DFT results

At the r²SCAN level, Gd2Tl (P63/mmc) shows a position of the reflectivity dip of 430 nm and a reflectance at the dip of 40 %.
At the r2SCAN+D4 level, CdAl2SeTe3 (P1) (+3% uniaxial strain along [010], other dimensions held) shows a computed minimum direct energy gap of 2.033 eV.
At the PET-OMat-S (machine-learned potential) level, NaBaAs (P63/mmc) shows a minimum optical phonon frequency ω_min at the Γ point (imaginary modes negative) of 65.83 1/cm.
At the r²SCAN level, Sr2MgNi3Ge4 (P-4m2) shows a density of electronic states at ε_F of 0.49 per eV per atom.
According to r²SCAN, SrHgO2 (R-3m) (calculated at 300 K) has a third- to second-order force ratio F_3/F_2 in percent at classical thermal displacements of 20, a four-phonon scattering as a percentage of all scattering of heat-carrying phonons of 8 and a percent of lattice heat conduction due to interband phonon tunneling of 1.
At the r2SCAN+rVV10 level, Cmcm YSi(001) on Fd-3m NdMg2(111) shows a W_sep of 1.80 J m-2, a smallest cross-interface atomic separation of 2.83 Å and a work function difference (YSi minus NdMg2) of 0.02 eV.
According to HSE06 + SOC, positive charge carriers (holes) in HP-bismuth oxide has a Seebeck coefficient (1e+18 cm⁻³ doping, 900 K) of 763 μV K⁻¹, a Seebeck coefficient (1e+19 cm⁻³ doping, 900 K) of 565 μV K⁻¹, a Seebeck coefficient (1e+20 cm⁻³ doping, 900 K) of 367 μV K⁻¹ and a Seebeck coefficient (1e+21 cm⁻³ doping, 900 K) of 173 μV K⁻¹.
According to r²SCAN, V5Cr4Co (P4/mmm) has an atomic volume of 12.5 Å^3/atom.
According to r²SCAN, a single nickel impurity atom in SrRh2Ge2 (I4/mmm) (remark: it replaces Rh) has a solution enthalpy at the solid solubility limit of 0.31 eV and a volume change ΔV of -2.5 Å³ per solute atom.
At the GGA-PBEsol level, hexagonal perovskite Ba5Ta4O15 (+2% (0001) biaxial strain) shows a strain energy per atom of 9.295 meV atom⁻¹ and an average in-plane stress (tensile positive) of 5.152 GPa.
At the MS1 level, the (110) surface of TaAu2Cu (P4/mmm) (8.2 Å film) shows an E_vac − E_F of 4.70 eV.
At the HSE06 level, MgTaIr2 (P4/mmm) shows a computed band-gap energy of 0.00 eV.